Fr2RbEuCl6 (R-3m, No. 166); r2SCAN+rVV10; electron effective mass 20.00 m₀
Ba3SrGe2O6 (P-3m1, No. 164); r²SCAN; electron effective mass 0.77 m₀
C12H9Ag3As2N2O12 (P-1); r2SCAN+rVV10; electron effective mass 12.00 m₀
Ra(BF4)2 (C2/m, No. 12); r²SCAN; electron effective mass 0.58 m₀
Cs2Mg3S4 (Ibam, No. 72); r2SCAN+rVV10; electron effective mass 0.50 m₀
Pb2ScBiO6 (Fm-3m, No. 225); AK13; electron effective mass 0.49 m₀
PbFCl-type LaSeF; r²SCAN; electron effective mass 0.49 m₀
C2MgN2Se2 (P2_1/c, No. 14); HSE06+D3(BJ); electron effective mass 1.18 m₀
TlAgReCl6 (P-31c); r2SCAN+rVV10; electron effective mass 4.70 m₀
C9H9BrO (P21/c); r2SCAN+rVV10; electron effective mass 3.10 m₀
Mn4(PO4)3 (P-1, No. 2); r2SCAN+U; electron effective mass 14.00 m₀
BaH2S8 (P-1, No. 2); r2SCAN+rVV10; electron effective mass 1.60 m₀
RbLi2(OH)3 (P2_1/m, No. 11); r²SCAN; electron effective mass 0.53 m₀
LaGaO3 (I4/mcm, No. 140); r²SCAN; electron effective mass 0.68 m₀
Be2ZnSe2Te (I-4m2); GGA-PBEsol; electron effective mass 0.38 m₀
CS14 (R-3m, No. 166), +3% biaxial strain in the (0001) plane; LDA; electron effective mass 0.75 m₀
BaBe8As6 (R-3, No. 148); r²SCAN; electron effective mass 0.59 m₀
C22H28I2N4Ni (P-1, No. 2); r2SCAN+rVV10; electron effective mass 47.00 m₀
Ag3VTe4 (P-43m, No. 215); TASK; electron effective mass 3.73 m₀
LaAlTeSe (Pm), 1 + 1 superlattice; M11-L; electron effective mass 0.54 m₀
Rb6IBr2Cl3 (C2/m); r2SCAN+rVV10; electron effective mass 0.40 m₀
Ca2CeZrP4 (P2/m, No. 10); r²SCAN; electron effective mass 0.29 m₀
LaGaSe2 (Pm, No. 6); r2SCAN+rVV10; electron effective mass 0.54 m₀
Sc2O2Te (I4/mmm); r²SCAN; electron effective mass 1.50 m₀